{"formula": "AgAuSb", "sg": "P4/nmm", "xc": "r2SCAN", "lattice constant a [Å]": 4.428, "lattice constant c [Å]": 6.553, "density [g/cm³]": 11.03, "mean distance to the nearest neighbour [Å]": 2.833, "mean distance from Au to its 12 nearest neighbours [Å]": 2.979}
{"formula": "film of SrO (100) [Fm3̄m] on MoTe₂ (0001) [P6₃/mmc]", "xc": "r2SCAN+rVV10", "work of separation [J/m²]": 0.379, "shortest distance across [Å]": 3.48, "interface dipole [eV]": -0.544}
{"formula": "orthorhombic AlGa₃Ca₂", "sg": "Fmmm", "xc": "r2SCAN", "resistivity times mean free path along worst axis [×10⁻¹⁶ Ω m²]": 22.4}
{"formula": "Heusler InZrAu₂", "xc": "r2SCAN", "bulk modulus [GPa]": 139}
{"formula": "tetragonal SnCrPtO₆", "sg": "P4₂nm", "xc": "r2SCAN", "electron mass (in the ab plane) [m_e]": 4.1, "electron mass (along c) [m_e]": 6.4}
{"formula": "hexagonal BaZnCO₃F₂", "sg": "P6₃/m", "case": "Zn vacancy, defect formation energy minimized over growth conditions", "xc": "r2SCAN with HSE06 band edges", "formation energy with Fermi level in mid gap [eV]": -0.06}
{"formula": "monoclinic PuK₃Cs₂O₆", "sg": "C2/m", "xc": "r2SCAN", "energy above hull [meV/atom]": 29, "cohesive energy [eV/atom]": 4.08, "density [g/cm³]": 4.80, "formation energy with spin-orbit coupling [eV/atom]": -2.112}
{"formula": "rhombohedral RhInSr₃O₆", "sg": "R3̄c", "case": "hole transport", "xc": "HSE06 with spin–orbit coupling", "Seebeck coefficient at 900 K (doping 1e+18 per cm³) [μV/K]": 811, "Seebeck coefficient at 900 K (doping 1e+19 per cm³) [μV/K]": 613, "Seebeck coefficient at 900 K (doping 1e+20 per cm³) [μV/K]": 414, "Seebeck coefficient at 900 K (doping 1e+21 per cm³) [μV/K]": 215}